Formula & Case & Functional & Maximum PF/τ at 300 K [×10¹⁰ W/(m K² s)] & Maximum PF/τ at 600 K [×10¹⁰ W/(m K² s)] & Maximum PF/τ at 900 K [×10¹⁰ W/(m K² s)] \\
\hline
hexagonal Ho(OH)3 & holes & HSE06 & 4.9 & 18 & 30 \\